DFT results

Al3 Ca3 Co1 Cu2 Sr3 (Cm, #8)
functional: r2SCAN
conventional cell volume: 743.3 Å³
number of atoms in the cell: 24

KNaGa2Te4 (C2/c)
functional: r²SCAN+rVV10
conventional cell volume: 2104 Å³
number of formula units Z: 8
volume per atom: 32.87 Å³

Cu1 Fe4 Ga1 Pt2 (I4/mmm, #139)
functional: r2SCAN
conventional cell volume: 210.1 Å³
number of atoms in the cell: 16
volume per atom: 13.13 Å³

Al2 N3 O1 Ta1 (Immm, #71)
functional: BEEF-vdW
conventional cell volume (14 atoms): 173.0 Å³

Ge3 S1 Se3 Sn1 (Pm, #6)
functional: LDA
conventional cell volume: 176.4 Å³
number of formula units Z: 1

Cu7 In4 Ni1 (P-3m1, #164)
functional: AM05
conventional cell volume (Z = 1): 171.9 Å³

I4 Mn1 Pb1 (R-3m, #166)
functional: PET-OMat-S+D3(BJ) (machine-learned potential)
conventional cell volume (hexagonal axes, Z = 3): 655.1 Å³

CuSbF7 (Imma)
functional: r²SCAN+U
conventional cell volume (36 atoms): 563.4 Å³